Formula	Space group	Case	Method	Remark	Result
Rb2Be(SO4)2·2H2O	#14	-	r2SCAN	-	compression modulus 28 GPa
BaMg2ZnIn	I4mm	-	r2SCAN	-	In 5p orbital occupancy per atom 3.6; occupied In 5p band center relative to the Fermi level -1.41 eV
MgS	P42/mnm	-	r2SCAN	-	electron effective mass 0.30 m_e
Pu2Si3Zn	#69	-	r2SCAN	-	electronic density of states at the Fermi level N(EF) 0.76 per eV per atom
BaSr2Zn6	#191	-	r2SCAN	-	⟨q_Bader⟩(Ba) 1.16 e; ⟨q_Bader⟩(Sr) 1.36 e; ⟨q_Bader⟩(Zn) -0.64 e
C52H32N6	#2	at 1 GPa	LDA	doubtful: the cell isn't fully relaxed	computed minimum vertical band gap 1.354 eV
Al2Au3Sc	#194	-	r2SCAN	-	lightness (L*) 81; a* (CIELAB colour) -1; b* 3; metric chroma C*ab 3
Bi on top of SiGe(100)	-	-	r2SCAN	-	interfacial energy per unit area (γ_int) 0.53 J m⁻²
Ge3La2Zn6	#189	-	r2SCAN+SOC	The undoped crystal's own electrons and holes change the coefficient by 10 μV/K or more up to 10²⁰ per cm³ at 300 K, up to 10²⁰ at 600 K and up to 10²¹ at 900 K, and the second set's often at heavier doping and lower temperature too. Those values, of which some even have their sign reversed, hang on the overlap, and on giving electrons and holes the same relaxation time. r2SCAN can close a real gap. HSE06 gives these bands no gap	intrinsic carrier concentration at room temperature 2.7e+20 cm⁻³; intrinsic carrier concentration at 600 K 3.1e+20 cm⁻³; intrinsic carrier concentration at 900 K 3.9e+20 cm⁻³
Ag2Mg2Zn15	#166	-	r2SCAN	-	Zn–Zn nearest-neighbor distance 2.52 Å; dNN(Ag–Zn) 2.67 Å; dNN(Mg–Ag) 3.01 Å
Br4Cl2In2Pa	#12	-	r2SCAN+rVV10	-	In 5s orbital occupancy per atom 1.9; normalized first moment of the occupied In 5s projected density of states about the VBM -3.67 eV; In 5p orbital occupancy per atom 0.7; Pa 6d orbital occupancy per atom 2.2; Pa 5f orbital occupancy per atom 1.8; normalized first moment of the occupied Pa 5f projected density of states about the VBM -1.43 eV
NbSe3	#11	-	BEEF-vdW	-	formation energy from the elements -0.64 eV atom⁻¹